{"formula": "BN", "sg": "F-43m", "case": "Be on B's site next to interstitial H", "xc": "PBE0", "(0/2-) thermodynamic transition level above the valence band edge [eV]": 5.38}
{"formula": "ordered Mg0.125Zn0.875O", "sg": "Cm", "case": "Cl substituting for O (Cl_O), site 2a at 0.28 0 0.67", "xc": "r²SCAN with HSE06 band edges", "remark": "further charges may be stable", "(+/0) thermodynamic transition level above the valence band edge [eV]": 2.77, "(+/0) thermodynamic transition level below the conduction band edge [eV]": 0.04}
{"formula": "O4SiZn2", "sg": "I-42d", "case": "F substituting for O (F_O)", "xc": "HSE06", "(+/0) thermodynamic transition level above the valence band edge [eV]": 4.67, "(+/0) thermodynamic transition level below the conduction band edge [eV]": 0.06}
{"formula": "Cu2CdGeTe2Se2", "sg": "Fmm2", "case": "interstitial H", "xc": "HSE06", "(+/0) thermodynamic transition level above the valence band edge [eV]": 0.59, "(+/0) thermodynamic transition level below the conduction band edge [eV]": 0.02}
{"formula": "LN-type O3TiZn", "case": "Zn on the Ti site (Zn_Ti)", "xc": "r²SCAN with HSE06 band edges", "(-/2-) thermodynamic transition level above the valence band edge [eV]": 0.82, "(-/2-) thermodynamic transition level below the conduction band edge [eV]": 3.75}
{"formula": "monoclinic Ba2MgO7Si2", "case": "Si on the Mg site (Si_Mg)", "xc": "HSE06", "(2+/0) thermodynamic transition level above the valence band edge [eV]": 4.80, "(2+/0) thermodynamic transition level below the conduction band edge [eV]": 1.46}
{"formula": "Al4Ba3O9", "sg": "P-1", "case": "H interstitial defect (H_i)", "xc": "r²SCAN with HSE06 band edges", "(+/-) thermodynamic transition level above the valence band edge [eV]": 3.56, "(+/-) thermodynamic transition level below the conduction band edge [eV]": 1.85}
{"formula": "SrGa2O4", "sg": "P21", "case": "interstitial O", "xc": "r²SCAN with HSE06 band edges", "(2+/+) thermodynamic transition level above the valence band edge [eV]": 0.81, "(2+/+) thermodynamic transition level below the conduction band edge [eV]": 4.00, "(+/0) thermodynamic transition level above the valence band edge [eV]": 1.39, "(+/0) thermodynamic transition level below the conduction band edge [eV]": 3.42, "(0/-) thermodynamic transition level above the valence band edge [eV]": 2.82, "(0/-) thermodynamic transition level below the conduction band edge [eV]": 1.99}
{"formula": "BaCuS3Sc", "sg": "Cmcm", "case": "F substituting for S (F_S), site 4c at 0 0.94 0.25", "xc": "HSE06", "(+/0) thermodynamic transition level above the valence band edge [eV]": 1.74, "(+/0) thermodynamic transition level below the conduction band edge [eV]": 0.03}
{"formula": "Cu2S3SiTeZn", "sg": "Cm", "case": "F substituting for S (F_S), site 2a at 0.86 0 0.71", "xc": "HSE06", "(+/-) thermodynamic transition level above the valence band edge [eV]": 1.21, "(+/-) thermodynamic transition level below the conduction band edge [eV]": 0.64}
{"formula": "GeAt4O12", "sg": "P-1", "case": "interstitial O", "xc": "HSE06", "(+/0) thermodynamic transition level above the valence band edge [eV]": 1.03, "(+/0) thermodynamic transition level below the conduction band edge [eV]": 2.27, "(0/2-) thermodynamic transition level above the valence band edge [eV]": 1.76, "(0/2-) thermodynamic transition level below the conduction band edge [eV]": 1.55}
{"formula": "CaO5Te2", "sg": "P21/c", "case": "Ca on the Te site (Ca_Te), site 4e at 0.35 0.14 0.49", "xc": "DD-RSH-CAM", "remark": "further charges may be stable", "(0/2-) thermodynamic transition level above the valence band edge [eV]": 2.98, "(0/2-) thermodynamic transition level below the conduction band edge [eV]": 3.21}
{"formula": "tetragonal scheelite BiVO4", "sg": "I41/a", "case": "interstitial H", "xc": "r²SCAN with HSE06 band edges", "(+/0) thermodynamic transition level above the valence band edge [eV]": 2.43, "(+/0) thermodynamic transition level below the conduction band edge [eV]": 0.86}
{"formula": "As2HfO7", "sg": "P21/c", "case": "O vacancy (V_O), site 4e at 0.46 0.07 0.36", "xc": "DD-RSH-CAM", "remark": "further charges may be stable", "(2+/0) thermodynamic transition level above the valence band edge [eV]": 3.89, "(2+/0) thermodynamic transition level below the conduction band edge [eV]": 4.98}
{"formula": "Ba3SiO5", "sg": "I4/mcm", "case": "interstitial O", "xc": "r²SCAN with HSE06 band edges", "remark": "further charges may be stable", "(0/2-) thermodynamic transition level above the valence band edge [eV]": 2.69, "(0/2-) thermodynamic transition level below the conduction band edge [eV]": 2.33}
{"formula": "WO3 glass", "case": "As substituting for W (As_W), mean over sites", "xc": "HSE06", "remark": "this method failed its lab check; a learned potential made the glass", "(0/-) thermodynamic transition level above the valence band edge [eV]": 1.20, "(0/-) thermodynamic transition level below the conduction band edge [eV]": 2.56, "(2-/3-) thermodynamic transition level above the valence band edge [eV]": 2.77, "(2-/3-) thermodynamic transition level below the conduction band edge [eV]": 1.00, "(-/3-) thermodynamic transition level above the valence band edge [eV]": 3.19, "(-/3-) thermodynamic transition level below the conduction band edge [eV]": 0.58}
{"formula": "GeInTe3", "sg": "P-31m", "case": "O substituting for Te (O_Te)", "xc": "HSE06", "remark": "further charges may be stable", "(2+/0) thermodynamic transition level above the valence band edge [eV]": 0.02, "(2+/0) thermodynamic transition level below the conduction band edge [eV]": 1.03}
{"formula": "chalcopyrite-ordered In0.5Ga0.5As", "case": "As vacancy (V_As)", "xc": "r²SCAN+rVV10 with HSE06 band edges", "remark": "further charges may be stable", "(+/-) thermodynamic transition level above the valence band edge [eV]": 0.83, "(+/-) thermodynamic transition level below the conduction band edge [eV]": 0.03}
{"formula": "AlCOSc", "sg": "P63mc", "case": "C on the O site (C_O)", "xc": "r²SCAN with HSE06 band edges", "remark": "further charges may be stable", "(-/2-) thermodynamic transition level above the valence band edge [eV]": 0.94, "(-/2-) thermodynamic transition level below the conduction band edge [eV]": 1.24}
{"formula": "Se2Si", "sg": "P21/c", "case": "Si interstitial (Si_i)", "xc": "r²SCAN+rVV10 with HSE06 band edges", "(2+/+) thermodynamic transition level above the valence band edge [eV]": 1.04, "(2+/+) thermodynamic transition level below the conduction band edge [eV]": 2.21, "(+/0) thermodynamic transition level above the valence band edge [eV]": 1.08, "(+/0) thermodynamic transition level below the conduction band edge [eV]": 2.16, "(0/-) thermodynamic transition level above the valence band edge [eV]": 2.51, "(0/-) thermodynamic transition level below the conduction band edge [eV]": 0.74}
{"formula": "CuP10", "sg": "P-1", "case": "S substituting for P (S_P), site 2i at 0.25 0.91 0.55", "xc": "r²SCAN+rVV10 with HSE06 band edges", "(+/0) thermodynamic transition level above the valence band edge [eV]": 1.20, "(+/0) thermodynamic transition level below the conduction band edge [eV]": 0.47, "(0/-) thermodynamic transition level above the valence band edge [eV]": 1.39, "(0/-) thermodynamic transition level below the conduction band edge [eV]": 0.28}
{"formula": "stannite Ag2S4SnZn", "case": "Ni substituting for Sn (Ni_Sn)", "xc": "r²SCAN with HSE06 band edges", "(+/0) thermodynamic transition level above the valence band edge [eV]": 0.27, "(+/0) thermodynamic transition level below the conduction band edge [eV]": 1.07, "(0/-) thermodynamic transition level above the valence band edge [eV]": 0.68, "(0/-) thermodynamic transition level below the conduction band edge [eV]": 0.66}
{"formula": "O9P2Sr2Ti", "sg": "Cc", "case": "Ti on the Sr site (Ti_Sr), site 4a at 0 0.38 0.5", "xc": "r²SCAN with HSE06 band edges", "remark": "further charges may be stable", "(2+/+) thermodynamic transition level above the valence band edge [eV]": 2.61, "(2+/+) thermodynamic transition level below the conduction band edge [eV]": 1.93, "(+/0) thermodynamic transition level above the valence band edge [eV]": 3.69}
{"formula": "La3O3Sb", "sg": "C2/m", "case": "Cl substituting for O (Cl_O), site 4i at 0.06 0 0.2", "xc": "r²SCAN with HSE06 band edges", "(+/0) thermodynamic transition level above the valence band edge [eV]": 0.44, "(+/0) thermodynamic transition level below the conduction band edge [eV]": 0.86}
{"formula": "α-cristobalite GeO2", "sg": "P41212", "case": "Cr on Ge's site", "xc": "r²SCAN with HSE06 band edges", "(2+/+) thermodynamic transition level above the valence band edge [eV]": 0.86, "(2+/+) thermodynamic transition level below the conduction band edge [eV]": 4.59, "(+/0) thermodynamic transition level above the valence band edge [eV]": 2.43, "(+/0) thermodynamic transition level below the conduction band edge [eV]": 3.01, "(0/-) thermodynamic transition level above the valence band edge [eV]": 5.05, "(0/-) thermodynamic transition level below the conduction band edge [eV]": 0.40}
{"formula": "wurtzite-stannite CdCu2GeS4", "sg": "Pmn21", "case": "Sb substituting for Ge (Sb_Ge)", "xc": "HSE06", "(+/0) thermodynamic transition level above the valence band edge [eV]": 0.96, "(+/0) thermodynamic transition level below the conduction band edge [eV]": 0.72, "(0/-) thermodynamic transition level above the valence band edge [eV]": 1.38, "(0/-) thermodynamic transition level below the conduction band edge [eV]": 0.30}
{"formula": "ScSe3Y", "sg": "C2/m", "case": "Se vacancy (V_Se), site 4i at 0.25 0 0.74", "xc": "r²SCAN+rVV10 with HSE06 band edges", "remark": "further charges may be stable", "(2+/+) thermodynamic transition level above the valence band edge [eV]": 1.39, "(2+/+) thermodynamic transition level below the conduction band edge [eV]": 0.05, "(+/0) thermodynamic transition level above the valence band edge [eV]": 1.43, "(+/0) thermodynamic transition level below the conduction band edge [eV]": 0.01}
{"formula": "ordered Hf0.5Zr0.5O2", "sg": "Pc", "case": "W substituting for Hf neighboring the Zr vacancy (W_Hf–V_Zr), an ordered alloy", "xc": "PBE0", "remark": "some electrons of W_Hf–v_Zr(-7) may be the host's own; W_Hf–v_Zr(-7) may not be converged; some electrons of W_Hf–v_Zr(-8) may be the host's own; W_Hf–v_Zr(-8) may not be converged; the host may rearrange around W_Hf–v_Zr(-8); a level of W_Hf–v_Zr may be missing", "(7-/8-) thermodynamic transition level above the valence band edge [eV]": 5.97}
{"formula": "amorphous TeO2", "case": "interstitial K, mean over sites", "xc": "HSE06", "remark": "this method failed its lab check; a learned potential made the glass; the carrier often lies away from the defect", "(+/0) thermodynamic transition level above the valence band edge [eV]": 2.96, "(+/0) thermodynamic transition level below the conduction band edge [eV]": 0.96}
{"formula": "cubic Dy2O3", "case": "Ru interstitial defect (Ru_i)", "xc": "DD-RSH-CAM", "remark": "further charges may be stable; 4f levels left out", "(4+/3+) thermodynamic transition level above the valence band edge [eV]": 1.52, "(4+/3+) thermodynamic transition level below the conduction band edge [eV]": 5.39, "(3+/2+) thermodynamic transition level above the valence band edge [eV]": 2.50, "(3+/2+) thermodynamic transition level below the conduction band edge [eV]": 4.41, "(2+/+) thermodynamic transition level above the valence band edge [eV]": 4.62, "(2+/+) thermodynamic transition level below the conduction band edge [eV]": 2.29}
{"formula": "AsSbSe3", "sg": "Pnma", "case": "Te substituting for Sb (Te_Sb)", "xc": "HSE06", "(+/-) thermodynamic transition level above the valence band edge [eV]": 0.70, "(+/-) thermodynamic transition level below the conduction band edge [eV]": 0.23}
{"formula": "sinoite (N2OSi2)", "case": "O on the N site neighboring O on the N site (O_N–O_N)", "xc": "HSE06", "remark": "the host may rearrange around O_N–O_N(-1)", "(-/2-) thermodynamic transition level above the valence band edge [eV]": 5.29, "(-/2-) thermodynamic transition level below the conduction band edge [eV]": 1.31}